First-principles data

With r2SCAN+rVV10, we obtain for Cs<sub>3</sub>Tm<sub>3</sub>PaS<sub>8</sub> in R-3m, #166 an electron mass (in the ab plane) of 0.58 m_e and an electron mass (along c) of 0.63 m_e.
With r²SCAN, we obtain for Ir<sub>2</sub>Cu<sub>3</sub> in R-3m, #166 a states at the Fermi level of 0.60 per eV per atom.
With r²SCAN, we obtain for YPd4 in Imma a states at the Fermi level of 0.51 per eV per atom.
Calculations on KCaBr<sub>3</sub> in R-3, #148 with MS-PBEl yield a formation energy of -2.04 eV/atom.
Calculations on orthorhombic DyCrO<sub>3</sub> (at 600 K) with r2SCAN+U yield a lattice thermal conductivity (a) of 4.7 W/(m K), a lattice thermal conductivity (b) of 4.3 W/(m K) and a lattice thermal conductivity (c) of 4.4 W/(m K).
Calculations on trirutile-type MgTa<sub>2</sub>O<sub>6</sub> (-3% biaxial strain in the (001) plane) with PBEsol yield an electron effective mass of 1.30 m_e.
Calculations on Sc<sub>2</sub>Zr in Cmcm, #63 with r²SCAN yield a site moments (Sc) of 0.06 μB and a site moments (Zr) of 0.25 μB.
Calculations on Ca<sub>2</sub>LaTaN<sub>4</sub> in Pmn2<sub>1</sub>, #31 with r²SCAN yield an elastic constant (C11) of 154 GPa, an elastic constant (C12) of 105 GPa, an elastic constant (C13) of 87.9 GPa, an elastic constant (C22) of 144 GPa, an elastic constant (C23) of 80.4 GPa and an elastic constant (C33) of 83.2 GPa.
With r²SCAN, we obtain for YbAuSn in Imm2, #44 an electrons per atom (filled shells, Sn 5s) of 1.3, a band centre from the Fermi level (filled shells, Sn 5s) of -7.86 eV, an electrons per atom (filled shells, Sn 5p) of 2.9 and a band centre from the Fermi level (filled shells, Sn 5p) of -2.90 eV.
Calculations on TlCu<sub>2</sub>Br<sub>8</sub> in P-1, #2 with r2SCAN+rVV10 yield a formation energy of -0.38 eV/atom.
Calculations on ScGa3O6 in P-6m2 with HSE06 yield a formation energy of -2.23 eV/atom.
Experiment gives ScB2 (P6/mmm) a resistivity of 55 μΩ cm. With PBEsol, we obtain for AlB2-type ScB<sub>2</sub> (remark: doubtful: two programs disagree under PBEsol) a resistivity from phonons at 300 K (along c) of 8.372 μΩ cm.
With r2SCAN+rVV10, we obtain for Rb4Ac3PuS8 in R-3m an electron density of states mass of 8.2 m_e, an effective density of conduction states at 300 K of 5.9e+20 per cm³, a distance to the next conduction band of its spin of 0.00 eV, a distance to the conduction bottom of the other spin of 0.70 eV, a hole density of states mass of 12 m_e and an effective density of valence states at 300 K of 1.1e+21 per cm³.
With an estimate of Ce³⁺'s light (r2SCAN+U ΔSCF and a learned potential's force constants), we obtain for γ-Ca<sub>2</sub>SiO<sub>4</sub> an estimated Stokes shift of Ce³⁺ of 0.45 eV and an estimated width of each of Ce³⁺'s two emission bands at 300 K of 280 meV.
With Stillinger-Weber (force field), we obtain for CdHgZn<sub>3</sub>Te<sub>5</sub> in Imm2, #44 a volume of 30.5 Å³/atom.
With r²SCAN, we obtain for CaAu2AgZn2 in P-3m1 (-2% biaxial strain in the (0001) plane) a strain normal to the (0001) plane of 2.802 %.
Calculations on a (101)-oriented Y<sub>4</sub>ZnAl surface in P4/mmm, #123 (10.1 Å film) with PBEsol yield a density of states within about 0.2 eV of the Fermi level of 1.280 states/eV per atom.
Calculations on Tl<sub>2</sub>PbCuF<sub>6</sub> in P-1, #2 with r2SCAN+U yield a mean Bader charge (Tl) of 0.87 e, a mean Bader charge (Pb) of 1.59 e, a mean Bader charge (Cu) of 1.43 e and a mean Bader charge (F) of -0.79 e.
With HSE06+D3, we obtain for PbSb<sub>3</sub>OSe<sub>3</sub>SF in C2/m, #12 a calculated least direct gap of 1.40 eV and a calculated band gap with spin-orbit coupling of 1.24 eV.
Calculations on the Va<sub>S</sub> defect in MoSeS in P-6m2, #187 (in the growth that favours it most) with r2SCAN+rVV10 with HSE06 band edges yield a formation energy with Fermi level in mid gap of 1.90 eV.
With r2SCAN+rVV10, we obtain for the cubic Na<sub>2</sub>Se(110)/tetragonal CuInSe<sub>2</sub>(110) interface a work of separation of 0.564 J/m², a shortest distance across of 2.64 Å and an interface dipole of -1.27 eV.
With r2SCAN+rVV10, we obtain for NbS<sub>2</sub>BrCl in P-1, #2 a bulk over shear modulus of 1.84, a longitudinal sound speed of 3.58 km/s, a transverse sound speed of 2.01 km/s, a mean sound speed of 2.24 km/s, a Debye temperature of 234 K and a minimum lattice thermal conductivity of 0.52 W/(m K).
Calculations on Hf<sub>3</sub>Co<sub>6</sub>B<sub>3</sub>Si<sub>2</sub>Ge in Fmm2, #42 (-2.25% biaxial strain in the (001) plane) with HSE06 yield a volume of 11.3 Å³/atom.
Calculations on beta-MoTe<sub>2</sub> with r2SCAN+rVV10 yield a plasma frequency along a of 1.08 eV, a plasma frequency along b of 1.18 eV, a plasma frequency along c of 0.79 eV and a highest plasma frequency of any direction of 1.18 eV.
With r2SCAN+U, we obtain for BiCr<sub>2</sub>TiO<sub>8</sub> in Cmmm, #65 a magnetic moment of 0.42 μB/atom.
With r²SCAN, we obtain for Y<sub>2</sub>Cr<sub>4</sub>Ga<sub>3</sub>C<sub>3</sub> in C2/c, #15 an elastic constant (C44) of 90.6 GPa, an elastic constant (C55) of 88.2 GPa, an elastic constant (C66) of 108 GPa, an elastic constant (C15) of -0.3 GPa, an elastic constant (C25) of 1.1 GPa and an elastic constant (C35) of -1.0 GPa.
Calculations on C12H10Cl2N2O4Pd in P-1 with r2SCAN+rVV10 yield a nearest neighbours (Pd–Cl) of 2.31 Å.
Calculations on Zr<sub>3</sub>Ir<sub>2</sub>CuZnGa<sub>2</sub> in Amm2, #38 with r²SCAN yield a volume of 16.8 Å³/atom.
Calculations on ordered Hg<sub>0.25</sub>Zn<sub>0.75</sub>Se in Pmn2<sub>1</sub>, #31 with r2SCAN+rVV10 and r2SCAN yield an elastic constant (C44) of 20.0 GPa, an elastic constant (C55) of 20.1 GPa and an elastic constant (C66) of 22.6 GPa.
With derived from the RPA on the spins' coupling (on r2SCAN+U's orbitals), we obtain for alpha-FeSO<sub>4</sub> (remark: too small to rank the orders) a lead of the best antiparallel order over parallel spins by the RPA of 4 meV per magnetic atom.
With r²SCAN, we obtain for Y<sub>12</sub>Al<sub>7</sub>Ge in I4/mcm, #140 an elastic constant (C11) of 119 GPa, an elastic constant (C12) of 29.3 GPa, an elastic constant (C13) of 34.6 GPa, an elastic constant (C33) of 120 GPa, an elastic constant (C44) of 42.9 GPa and an elastic constant (C66) of 38.8 GPa.
With HSE06, we obtain for AlBN<sub>2</sub> in R3m, #160 (+1.6% uniaxial strain along [0001]) a calculated smallest direct gap of 5.351 eV.